DFT results

| formula | symmetry | case | functional | remark | result |
|---|---|---|---|---|---|
| SnBeAg2S4 | #82 | antimony on the tin site (SbSn), at the chemical potential limit most favorable to the defect | r²SCAN with HSE06 band edges | - | formation energy (charge +1, Fermi level at VBM) -0.20 eV; formation energy (charge 0, Fermi level at VBM) 0.99 eV; formation energy (charge -1, Fermi level at VBM) 2.61 eV |
| Ba2IrO4 | C2 | - | r2SCAN meta-GGA | - | volume per atom 16.1 Å^3/atom |
| Mg5SrSb4 | #164 | hole carriers | r²SCAN + spin-orbit coupling | The undoped crystal's own electrons and holes change the coefficient by 10 μV/K or more up to 10¹⁸ per cm³ at 600 K and up to 10¹⁹ at 900 K, and the second set's often at heavier doping and lower temperature too. Those values hang on the gap, and on giving electrons and holes the same relaxation time. r2SCAN usually makes a gap too narrow. HSE06 gives these bands a gap of 0.71 eV | thermopower at 900 K for a doping level of 1e+19 cm⁻³ 332 uV/K; thermopower at 900 K for a doping level of 1e+20 cm⁻³ 184 uV/K; thermopower at 900 K for a doping level of 1e+21 cm⁻³ 68 uV/K |
| AlSiP3 | #62 | oxygen on the phosphorus site (OP), 4c site at fractional coordinates (0.11, 0.25, 0.09), growth optimized for forming this defect | r²SCAN with HSE06 band edges | - | midgap formation energy 2.14 eV |
| Cu2Sb3 | #167 | (10-11) face, 14.0 Å thick layer | HSE06 hybrid DFT | - | calculated VBM–CBM gap 0.00 eV |
| CaMg2Pd9 | P4/mmm | - | r2SCAN meta-GGA | - | 400–700 nm absorption cross section per volume of a sphere in water in the small-particle limit 18 μm²/μm³; 700–1350 nm absorption cross section per volume of a sphere in water in the small-particle limit 5.8 μm²/μm³ |
| AlCu2Y5 | #140 | - | r2SCAN meta-GGA | - | elastic constant C11 71.6 GPa; elastic constant C12 57.4 GPa; elastic constant C13 46.3 GPa; elastic constant C33 70.0 GPa; elastic constant C44 18.9 GPa; elastic constant C66 17.6 GPa |
| Ag8Ca19N7 | #225 | - | r2SCAN meta-GGA | - | Ca 3d partial density of states at the Fermi level per eV per Ca atom 0.41; Ag 4d partial density of states at the Fermi level per eV per Ag atom 0.032; N 2p partial density of states at the Fermi level per eV per N atom 0.16 |